Simulation summary

Within r2SCAN, Ca2FeNbO6 [C2/c] is found to have a total spin moment of 0.00 μB/formula unit. Within PBEsol, monoclinic MnCuSi [Cm, #8] (remark: doubtful; another spin order may be lower) is found to have a total spin moment of 1.65 μB/formula unit. Within r²SCAN+rVV10, FeOCl [Pmmn] is found to have a total spin moment of 0.00 μB/formula unit. tetragonal HfFeGe [I4/mmm, #139] was studied in r²SCAN+rVV10, where its total spin moment equals 2.56 μB/formula unit. Hf12InPbGe4C6 [P-6] was studied in r2SCAN, where its total spin moment equals 0.00 μB/formula unit. Sc2Al [P63/mmc] was studied in r2SCAN, where its total spin moment equals 0.8 μB/formula unit. TbScO3 [Pnma] was studied in r2SCAN (remark: 4f moments left out), where its total spin moment equals 0.00 μB/formula unit. monoclinic Ca2InOsO6 [P2_1/c, #14] was studied in r2SCAN, where its total spin moment equals 0.00 μB/formula unit. tetragonal Cs16Ag7Nd8VBr48 [I4/mmm, #139] was studied in HSEsol (remark: 4f moments left out; the magnetic order is undecided), where its total spin moment equals 4.0 μB/formula unit. tetragonal KCN [P4mm, #99] was studied in r2SCAN, where its total spin moment equals 0.00 μB/formula unit. cubic HfMnIr2 [Fm-3m, #225] was studied in HSE06, where its total spin moment equals 5.01 μB/formula unit. Within r2SCAN, tetragonal Zr3FeRu2 [P4/mmm, #123] is found to have a total spin moment of 0.00 μB/formula unit. Within r2SCAN, hexagonal FeCoAl [P6_3/mmc, #194] (remark: another spin order may be lower) is found to have a total spin moment of 3.85 μB/formula unit. Ag14ZnSn [Amm2] was studied in r2SCAN, where its total spin moment equals 0.00 μB/formula unit. Within r2SCAN, cubic CaNi27Si26 [Pm-3m, #221] is found to have a total spin moment of 0.00 μB/formula unit. Within r²SCAN+rVV10, tetragonal K4Mn2SiAs4 [I-42m, #121] is found to have a total spin moment of 0.00 μB/formula unit.